Simulation summary

Within DFT-PBE, trigonal CoNiCu (#156) (remark: other calculations of this phase find no net moment) is found to have a magnetic moment of 2.12 μB per formula unit. Ga5BiP4 (Pmn21) was studied in r²SCAN+rVV10, where its magnetic moment equals 0.00 μB per formula unit. lacunar spinel GaV4Se8 (#216) was studied in HSEsol, where its magnetic moment equals 7.00 μB per formula unit. Within DFT (LDA), orthorhombic TiVO4 (#65) is found to have a magnetic moment of 0.98 μB per formula unit.